First-principles data

Cs2 Mn1 P2 Se6 [P2<sub>1</sub>/c] by r2SCAN+rVV10 and PBEsol+U -> strongest infrared line 471 cm-1, strongest infrared line's intensity 631 km/mol, total infrared intensity 1731 km/mol, highest polar longitudinal frequency 491 cm-1
amorphous La84Al16 oxide by r2SCAN with HSE06's shift (remark: a learned potential made the glass) -> calculated Tauc gap 4.968 eV, refractive index at 633 nm 2.030
HgNiO<sub>2</sub> (mercury nickel oxide) [R-3m] by r2SCAN+U shifted to the HSE06 gap -> calculated onset above band gap 0.59 eV, onset of direct absorption at 10 per μm 3.25 eV, direct absorption at 589 nm 0.00 per μm, efficiency of an ideal solar cell 0.5 μm thick by direct absorption 6.8 %
LiNbO3-type magnesium metastannate, at 600 K by DFT (r2SCAN) -> median free path (heat carriers) 35 nm, median speed (heat carriers) 3.9 km/s, median lifetime (heat carriers) 8.7 ps
Li2TeSeO6F2 [Cm] by r2SCAN+D4 (remark: doubtful) -> hole mass (harmonic mean over directions) 6.208 m_e
magnesium fluoride (110)/tetragonal zirconia (100) by r2SCAN+rVV10 -> work of separation 0.80 J/m², shortest distance across 2.03 Å, interface dipole 1.77 eV
aluminum antimonide (110)/copper gallium telluride (110) heterostructure, lattice match 3 by r2SCAN+rVV10 (remark: this method missed its lab check) -> valence offset (film less substrate) -0.14 eV, conduction offset (film less substrate) 0.51 eV
Zn2MoO4(TeO3) [P21] by DFT (r2SCAN) (remark: signs depend on the cell's orientation) -> Pockels coefficient (r61) 0.54 pm/V, Pockels coefficient (r22) 0.28 pm/V
Cr-Ir compound CrIr<sub>2</sub> [I4/mmm] by DFT (PBEsol) -> density 18.35 g/cm³, mean distance to the nearest neighbour 2.576 Å, lattice constant a 2.669 Å, lattice constant c 11.09 Å, mean distance from the Ir site to its 12 nearest neighbours 2.674 Å
MgAl<sub>10</sub>O<sub>16</sub> (magnesium aluminum oxide) [R3m], (0001) surface plane by r2SCAN+rVV10 -> surface energy 1.47 J/m2
ZnRu<sub>2</sub>O<sub>6</sub> (zinc ruthenium oxide) [P321], at 600 K by DFT (r2SCAN) -> frequency below which heat is carried (50%) 66 cm-1, frequency below which heat is carried (90%) 197 cm-1
Mo-Pt compound MoPt<sub>2</sub> [Immm], -2% biaxial strain in the (010) plane by PBEsol+DMFT -> largest lasting moment of a d shell in the paramagnet 0.078 μB, largest instantaneous moment of a d shell 1.777 μB, mass enhancement of the quasiparticles 1.076